## KNa11 (P6/mmm)
DFT-r2SCAN results
volume of the conventional unit cell (12 atoms): 487.3 Å³
volume per atom: 40.61 Å³

## Sn$_{2}$C$_{5}$Si (P3m1, No. 156)
DFT-r2SCAN results
conventional cell volume (Z = 1): 99.00 Å³

## half-Heusler MnPtSn
DFT-r2SCAN results
cell volume V (Z = 4): 239.0 Å³

## Ta3IrGa5 (P-62m)
DFT-HSE06 results
unit-cell volume: 142.1 Å³
number of atoms in the cell: 9
volume per atom: 15.78 Å³

## ordered Ga$_{0.5}$Al$_{0.5}$Sb (P2/m, No. 10)
DFT-r2SCAN results
unit cell volume (8 atoms): 237.1 Å³

## Zn$_{2}$MnSnO$_{6}$ (R3, No. 146)
r2SCAN+U+rVV10 results
unit cell volume (hexagonal axes): 313.8 Å³
number of atoms in the cell: 30
volume per atom: 10.46 Å³

## Ru$_{2}$GeSi (Fm$\bar{3}$m, No. 225)
DFT (LDA) results
unit cell volume: 202.6 Å³
number of formula units Z: 4

## NiPtF6 (R-3)
DFT-r2SCAN results
cell volume V (hexagonal axes): 285.3 Å³
number of atoms in the cell: 24

## VNi6Cd (P4/mmm)
DFT-r2SCAN results
volume of the unit cell: 93.02 Å³
number of atoms in the cell: 8

## Ba2IrRhSb2F2 (P-4m2)
DFT-PBEsol results
volume of the unit cell (Z = 1): 177.6 Å³

## 2H-WSSe (P6$_{3}$mc, No. 186)
PBE+D3(BJ) results
volume of the conventional unit cell (Z = 2): 111.3 Å³

## Zr$_{4}$AlSn (I422, No. 97)
DFT-r2SCAN results
volume of the conventional unit cell: 263.4 Å³
number of atoms in the cell: 12
volume per atom: 21.95 Å³

## YAgOSe (P4/nmm)
DFT-r2SCAN results
volume of the conventional unit cell: 146.4 Å³
number of atoms in the cell: 8

## Mg$_{2}$TiSiO$_{6}$ (R3, No. 146)
PET-OMat-S (machine-learned potential) results
unit cell volume (hexagonal axes, 30 atoms): 287.3 Å³

## ScTi$_{2}$N$_{3}$ (P$\bar{3}$m1, No. 164)
HISS+SOC results
volume of the conventional unit cell: 58.77 Å³
number of formula units Z: 1

## ordered Cd$_{0.6}$Zn$_{0.4}$S (R3m, No. 160)
DFT-PBE results
volume of the unit cell (hexagonal axes, 30 atoms): 709.7 Å³

## CTe2 (P42/mnm)
SCAN+rVV10 results
unit cell volume (6 atoms): 213.1 Å³

## YSc$_{2}$In$_{3}$Te$_{6}$ (C2/m, No. 12)
mBEEF results
volume of the conventional unit cell: 775.9 Å³
number of atoms in the cell: 24

## Al$_{4}$ZrTi$_{2}$O$_{12}$ (R$\bar{3}$, No. 148)
DFT-PBEsol results
unit cell volume (hexagonal axes): 556.9 Å³
number of atoms in the cell: 57

## La$_{2}$NiZnO$_{6}$ (R$\bar{3}$, No. 148)
DFT-PBEsol results
conventional cell volume (hexagonal axes, Z = 3): 340.7 Å³

## Mn2Ni4InGa (R-3m)
MACE-MPA-0 (machine-learned potential) results
cell volume (hexagonal axes, 24 atoms): 316.0 Å³

## Bi$_{4}$Si$_{3}$O$_{12}$ (I$\bar{4}$3d, No. 220)
DFT-r2SCAN results
unit cell volume: 1097 Å³
number of atoms in the cell: 76
volume per atom: 14.43 Å³

## Mg$_{2}$SSe (P4/mmm, No. 123)
SevenNet-l3i5 (machine-learned potential) results
volume of the unit cell: 77.60 Å³
number of formula units Z: 1

## NaPaO$_{3}$ (Pnma, No. 62)
DFT-r2SCAN results
unit cell volume (Z = 4): 289.8 Å³
volume per atom: 14.49 Å³

## Tl$_{2}$SnTe$_{5}$ (I4/mcm, No. 140)
r2SCAN+rVV10 results
volume of the conventional unit cell (Z = 4): 1068 Å³
volume per atom: 33.39 Å³

## InAlPBi (Pmc2$_{1}$, No. 26)
PET-OMat-S (machine-learned potential) results
volume of the unit cell: 234.2 Å³
number of formula units Z: 2

## orthorhombic W$_{2}$C
DFT-r2SCAN results
conventional cell volume (12 atoms): 149.3 Å³
volume per atom: 12.44 Å³

## LuTi30C31 (R-3)
DFT-r2SCAN results
conventional cell volume (hexagonal axes): 1906 Å³
number of atoms in the cell: 186
volume per atom: 10.25 Å³

## WGe (P4/nmm, No. 129)
r2SCAN-L results
unit cell volume (4 atoms): 61.76 Å³
volume per atom: 15.44 Å³

## K$_{2}$TaNbO$_{6}$ (P4/mmm, No. 123)
SevenNet-0 (machine-learned potential) results
cell volume: 132.3 Å³
number of atoms in the cell: 10

## Ni$_{5}$SnP (P4/mmm, No. 123)
HSE12s+SOC results
unit cell volume: 83.56 Å³
number of atoms in the cell: 7

## cubic SbNa$_{3}$
SCAN results
cell volume (16 atoms): 412.3 Å³